tetragonal GdBa2O4 (I4/mmm) by r2SCAN meta-GGA => colour CIELAB (L*) 57, colour CIELAB (a*) 1, colour CIELAB (b*) 55, colour CIELAB (C*) 55